We ran r2SCAN+rVV10 on amorphous Al94Si6 oxynitride with 28% N (remark: a learned potential made the glass) and found that its harmonic heat capacity at 500 K is 1.01 kJ/(kg K) and its harmonic heat capacity at 600 K is 1.06 kJ/(kg K).
When amorphous TaAl (atomic ratio Ta:Al = 50:50) is calculated with r²SCAN (remark: a learned potential made the glass; some cells are partly ordered), the harmonic heat capacity at 500 K is 0.231 kJ/(kg K) and the harmonic heat capacity at 600 K is 0.234 kJ/(kg K).
When amorphous Co–Y–B (69 at.% Co, 24 at.% Y and 7 at.% B) is calculated with r²SCAN (remark: a learned potential made the glass), the harmonic heat capacity at 500 K is 0.386 kJ/(kg K) and the harmonic heat capacity at 600 K is 0.389 kJ/(kg K).
When amorphous Al39Ta31Ti30 oxide is calculated with r2SCAN+rVV10 (remark: a learned potential made the glass), the harmonic heat capacity at 500 K is 0.564 kJ/(kg K) and the harmonic heat capacity at 600 K is 0.589 kJ/(kg K).
We ran r2SCAN+rVV10 on amorphous SiC (atomic ratio Si:C = 62:38, mass density 2.555 g cm⁻³) (remark: a learned potential made the glass) and found that its harmonic heat capacity at 500 K is 0.960 kJ/(kg K) and its harmonic heat capacity at 600 K is 1.01 kJ/(kg K).
When amorphous Si-Al-Y-O-N (cation ratio Si:Al:Y = 52:35:13, N/(N+O) = 0.15) is calculated with r2SCAN+rVV10 (remark: a learned potential made the glass), the harmonic heat capacity at 500 K is 0.869 kJ/(kg K) and the harmonic heat capacity at 600 K is 0.920 kJ/(kg K).
When amorphous NbTiOx (Nb:Ti = 61:39) is calculated with r2SCAN+rVV10 (remark: a learned potential made the glass), the harmonic heat capacity at 500 K is 0.645 kJ/(kg K) and the harmonic heat capacity at 600 K is 0.669 kJ/(kg K).
We ran r2SCAN+rVV10 on amorphous Ge–Sb–Se–S (31 at.% Ge, 30 at.% Sb, 34 at.% Se and 5 at.% S) (remark: a learned potential made the glass) and found that its harmonic heat capacity at 500 K is 0.280 kJ/(kg K) and its harmonic heat capacity at 600 K is 0.282 kJ/(kg K).
When amorphous Ge35Sb24Te29S12 is calculated with r2SCAN+rVV10 (remark: a learned potential made the glass), the harmonic heat capacity at 100 K is 0.193 kJ/(kg K), the harmonic heat capacity at 150 K is 0.224 kJ/(kg K), the harmonic heat capacity at 200 K is 0.238 kJ/(kg K), the harmonic heat capacity at 250 K is 0.246 kJ/(kg K), the harmonic heat capacity at 300 K is 0.250 kJ/(kg K) and the harmonic heat capacity at 400 K is 0.255 kJ/(kg K).
We ran r2SCAN+rVV10 on amorphous Hf55Zr26Ti19 oxide (remark: a learned potential made the glass) and found that its harmonic heat capacity at 500 K is 0.409 kJ/(kg K) and its harmonic heat capacity at 600 K is 0.423 kJ/(kg K).
When amorphous HfSrOx (Hf:Sr = 64:36) is calculated with r2SCAN+rVV10 (remark: a learned potential made the glass), the harmonic heat capacity at 500 K is 0.348 kJ/(kg K) and the harmonic heat capacity at 600 K is 0.358 kJ/(kg K).
When amorphous Ga-Sn-In-O (cation ratio Ga:Sn:In = 39:32:29) is calculated with r2SCAN+rVV10 (remark: a learned potential made the glass), the harmonic heat capacity at 100 K is 0.170 kJ/(kg K), the harmonic heat capacity at 150 K is 0.253 kJ/(kg K), the harmonic heat capacity at 200 K is 0.318 kJ/(kg K), the harmonic heat capacity at 250 K is 0.367 kJ/(kg K), the harmonic heat capacity at 300 K is 0.403 kJ/(kg K) and the harmonic heat capacity at 400 K is 0.448 kJ/(kg K).